Computed values

At the PET-OMat-S (machine-learned potential) level, ordered Ta1.5Nb0.5W3Ti (space group Immm) shows a conventional cell volume of 402.7 Å³ and a number of atoms in the cell of 24.